Computed values

Crystal & Space group & Functional & Result \\
\hline
Fe3Sn & Pm-3m & DFT-PBEsol & conventional cell volume 52.68 Å³; number of formula units Z 1 \\
lithium barium iron nitride LiBa$_2$Fe$_2$N$_3$ & #15 & DFT-HSE06 & conventional cell volume (32 atoms) 560.9 Å³; volume per atom 17.53 Å³ \\
Sn2Si3Ge3 & Pm & DFT-HSE06 & conventional cell volume (8 atoms) 195.4 Å³ \\
ZnAg$_2$SiO$_4$ & #7 & r²SCANh & conventional cell volume (Z = 2) 206.9 Å³; volume per atom 12.93 Å³ \\